First-principles data

| Compound | Symmetry | experiment | Method | Result |
|---|---|---|---|---|
| AlTa3C2 | P6_3/mmc | - | r2SCAN meta-GGA | orientation-averaged linear CTE (1000 K) 7.1 10⁻⁶/K; orientation-averaged linear CTE (1300 K) 7.2 10⁻⁶/K |
| PdMgLa | P-62m | - | r2SCAN meta-GGA | orientation-averaged linear CTE (1000 K) 15.8 10⁻⁶/K |
| Zn3Zr3C | Fd-3m | - | r2SCAN meta-GGA | orientation-averaged linear CTE (1000 K) 11.2 10⁻⁶/K; orientation-averaged linear CTE (1300 K) 11.4 10⁻⁶/K |
| orthorhombic perovskite ScYO3 | - | - | r2SCAN meta-GGA | orientation-averaged linear CTE (100 K) 2.7 10⁻⁶/K; orientation-averaged linear CTE (200 K) 5.8 10⁻⁶/K; orientation-averaged linear CTE (300 K) 7.3 10⁻⁶/K; orientation-averaged linear CTE (400 K) 8.1 10⁻⁶/K; orientation-averaged linear CTE (500 K) 8.5 10⁻⁶/K; orientation-averaged linear CTE (700 K) 8.9 10⁻⁶/K |
| α-SnO | - | - | r2SCAN+rVV10 | orientation-averaged linear CTE (100 K) 11.4 10⁻⁶/K; orientation-averaged linear CTE (200 K) 15.4 10⁻⁶/K; orientation-averaged linear CTE (300 K) 16.8 10⁻⁶/K; orientation-averaged linear CTE (400 K) 17.4 10⁻⁶/K; orientation-averaged linear CTE (500 K) 17.6 10⁻⁶/K |
| wurtz-stannite MgCu2SiS4 | - | - | r2SCAN meta-GGA | orientation-averaged linear CTE (1300 K) 11.1 10⁻⁶/K |
| molybdenite (MoS2) | P6_3/mmc | linear thermal expansion coefficient 5.84 10⁻⁶/K (hexagonal, polycrystal, 300 to 810 K, pellet, 95% dense) | r2SCAN+rVV10 | orientation-averaged linear CTE (100 K) 4.1 10⁻⁶/K; orientation-averaged linear CTE (200 K) 6.4 10⁻⁶/K; orientation-averaged linear CTE (300 K) 7.4 10⁻⁶/K; orientation-averaged linear CTE (400 K) 7.8 10⁻⁶/K; orientation-averaged linear CTE (500 K) 8.0 10⁻⁶/K; orientation-averaged linear CTE (700 K) 8.1 10⁻⁶/K |